NaCsSe (space group P6̄m2, #187) was studied in vdW-DF-cx, where its softest optical mode frequency at q = 0 (negative if unstable) equals 56.26 1/cm.
lithium perrhenate (LiReO₄) (space group I4̄, #82) was studied in MACE-MPA-0 (machine-learned potential) (remark: doubtful), where its softest optical mode frequency at q = 0 (negative if unstable) equals 45.35 1/cm.
Zn₂TaTi₃ (space group P3̄m1, #164) was studied in DFT-HSE06, where its softest optical mode frequency at q = 0 (negative if unstable) equals -50.63 1/cm.
Within DFT-PBEsol, kesterite SnCu₂MgSe₄ (+3% shear strain between [110] and [001]) is found to have a softest optical mode frequency at q = 0 (negative if unstable) of 55.93 1/cm.
Within DFT-PBEsol, Ti3Sn (space group Pm-3m) (-1.6% biaxial strain in the (001) plane) is found to have a softest optical mode frequency at q = 0 (negative if unstable) of 148.6 1/cm.
PtRh₂Mo₃ (space group P6̄m2, #187) was studied in MACE-MPA-0 (machine-learned potential), where its softest optical mode frequency at q = 0 (negative if unstable) equals 64.27 1/cm.
LuVN2 (space group P63/mmc) (on the lattice of LuNbN2) was studied in HISS, where its softest optical mode frequency at q = 0 (negative if unstable) equals 62.72 1/cm.
Within DFT-HSE06, vanadium digermanide (VGe₂) (space group P6₂22, #180) is found to have a softest optical mode frequency at q = 0 (negative if unstable) of 110.2 1/cm.
Within DFT (LDA), hexagonal cadmium telluride (+3% shear strain between [11-20] and [1-100]) is found to have a softest optical mode frequency at q = 0 (negative if unstable) of 24.18 1/cm.
Within DFT-PBEsol, Cu₂Ag₅ (space group I4/mmm, #139) is found to have a softest optical mode frequency at q = 0 (negative if unstable) of 56.97 1/cm.
Within DFT-PBEsol, LaLuY2O6 (space group Pm) (-1% uniaxial strain along [100]) is found to have a softest optical mode frequency at q = 0 (negative if unstable) of 81.26 1/cm, a relative permittivity εr (electronic contribution, averaged over directions) of 4.663 and a direction-averaged n(0) of 2.159.
Within DFT-r2SCAN, CuAgTi₂ (space group P4mm, #99) (on the lattice of Hf2AgCu) is found to have a softest optical mode frequency at q = 0 (negative if unstable) of 104.9 1/cm.
Within DFT-r2SCAN, anti-ThCr2Si2-type BiLa₂O₂ (+1.12% shear strain between [001] and [100]) is found to have a softest optical mode frequency at q = 0 (negative if unstable) of 59.06 1/cm.
InAl3P2Sb2 (space group Cm) (-2% biaxial strain in the (001) plane) was studied in DFT-r2SCAN, where its softest optical mode frequency at q = 0 (negative if unstable) equals 51.56 1/cm.
GaIr₂Zn (space group Fm3̄m, #225) (on the lattice of ZnCo2Ga) was studied in DFT-HSE06, where its softest optical mode frequency at q = 0 (negative if unstable) equals 219.4 1/cm.
Within PET-OMat-S (machine-learned potential), NaRbSe (space group P4/nmm) is found to have a softest optical mode frequency at q = 0 (negative if unstable) of -81.75 1/cm.